Computed values

1. NiO2Sb [C2221], +3% uniaxial strain along [100], other dimensions held: GGA-PBEsol calculated band gap 0.0 eV